Computed values

When AlSiSe3 in P-31m is calculated with r2SCAN+rVV10, the electrons per atom (filled shells, Al 3p) is 1.7, the electrons per atom (filled shells, Si 3p) is 2.4, the electrons per atom (filled shells, Se 4p) is 4.5 and the band centre from the valence band top (filled shells, Se 4p) is -2.51 eV.
When the (11-21) surface of In3Sn10Bi3 in P-62m is calculated with r2SCAN+rVV10 (remark: perhaps lowered by a distortion), the surface energy is 0.43 J/m².